NbZn2Al in P4/mmm was studied in rMS-RPBEl, where its conventional cell volume (Z = 1) equals 60.20 Å³.
Within BEEF-vdW, TaWGe in P4/nmm is found to have a volume of the unit cell of 100.2 Å³ and a number of formula units Z of 2.